InGaBAlAs4 [Pm, No. 6] (constrained to the InGaBAlP4 lattice) was studied in PET-OMAD-S (machine-learned potential), where its lowest zone-centre optic mode frequency (negative when imaginary) equals -39.37 cm⁻¹.
sulvanite-type copper niobium selenide was studied in r²SCAN, where its rms atomic displacement of copper per Cartesian direction at 298 K equals 0.119 Å, its rms atomic displacement of niobium per Cartesian direction at 298 K equals 0.080 Å and its rms atomic displacement of selenium per Cartesian direction at 298 K equals 0.100 Å.
Within HSE06, LiNp2VO8 [Cmmm] is found to have a calculated band-gap energy of 0.94 eV.
monoclinic MoTe2(001) with a rhombohedral PdCoO2(01-12) overlayer was studied in r2SCAN+rVV10, where its work per unit area to separate the interface into two free surfaces equals 0.71 J m-2, its minimum interfacial distance equals 2.65 Å and its contact potential difference Φ(film) − Φ(substrate) equals 0.21 eV.
Ca2MnCrO6 [P-1, No. 2] was studied in r2SCAN+U shifted to the HSE06 gap, where its principal refractive index at 589 nm (31° from a) equals 2.95, its refractive index at 589 nm for light polarized at 32° to b equals 3.03 and its n(589 nm) at 15° from c equals 3.65.
Within r²SCAN, NaW2O5(AsO4) [P2_12_12_1, No. 19] is found to have a mean atomic volume of 13.6 Å3/atom.
Within r2SCAN+rVV10, zinc hafnium indium oxide glass (Hf/(Zn+Hf+In) = 0.19, In/(Zn+Hf+In) = 0.08) (remark: a learned potential made the glass) is found to have a high-frequency relative permittivity (ε∞) of 4.19 and a static dielectric constant of 14.4.
Within r²SCAN, Y3PtAg2 [P-3m1, No. 164] is found to have a Re(ε) at 633 nm of -3.6 and an imaginary part of the dielectric constant at a wavelength of 633 nm of 6.0.
GeNF [Cmc21] was studied in r2SCAN+rVV10, where its magnitude of the N quadrupole coupling constant equals 4.55 MHz, its highest ν_NQR(N) equals 3.43 MHz, its main component Vzz of the EFG tensor at F equals 16.0 ×10²¹ V/m² and its asymmetry parameter of the electric field gradient at F equals 0.21.
Cu2BeI4 [I-42m, No. 121] was studied in r2SCAN+rVV10, where its bulk modulus K equals 30 GPa.
Within r²SCAN, BaCaMg2Si2 [P-3m1] (at 300 K) (remark: metallic, and in good metals electrons carry most of the heat; the lattice part leaves out scattering by electrons, so may be too high) is found to have a κL along a in a single 100 nm grain of 1.7 W/m-K, a lattice thermal conductivity along the b axis within a single 100 nm grain of 1.7 W/m-K and an intragranular κ_lat along the c axis (grain size 100 nm) of 0.69 W/m-K.
Within r²SCAN, the neutral H_i defect in CdCrF6 [R-3, No. 148] (32-atom supercell, elemental reference states) (remark: doubtful) is found to have a formation enthalpy of -1.36 eV.
Dy2O2(CN2) [P-3m1, No. 164] was studied in r²SCAN, where its upper limit of the phonon spectrum equals 2230 cm⁻¹, its frequency of the highest longitudinal optical (LO) mode at the Γ point equals 2230 cm⁻¹, its phonon band centre equals 453 cm⁻¹, its Debye temp. (from avg. phonon frequency) equals 869 K, its largest phonon DOS gap equals 718 cm⁻¹ and its energy of zero-point lattice vibrations equals 84.3 meV per atom.
Li2PtP2 [P4/mbm, No. 127] was studied in r²SCAN, where its shortest P–P distance equals 2.20 Å, its dNN(Pt–P) equals 2.34 Å and its dNN(Li–P) equals 2.65 Å.
Sc4Pd2In5 [P2/m] was studied in r²SCAN, where its shear modulus of elasticity equals 38 GPa and its Young's modulus equals 99 GPa.
Mg2Mn3CrS8 [C2/m, No. 12] was studied in HSE06, where its calculated band-gap energy equals 0.00 eV.